DFT results

CsHg₂Np₃Cl₁₂ (space group C2/m, #12) by r2SCAN+U => volume of the unit cell (Z = 2) 1239 Å³